{"compound": "Te₂O₃ClF", "space_group": "P1, #1", "method": "r2SCAN+D3(BJ)", "volume of the conventional unit cell [Å³]": 246.8, "number of formula units Z": 2, "volume per atom [Å³]": 17.63}
{"compound": "nickel trifluoride", "space_group": "R-3, #148", "method": "r2SCAN+U", "unit cell volume (hexagonal axes) [Å³]": 257.3, "number of atoms in the cell": 24, "volume per atom [Å³]": 10.72}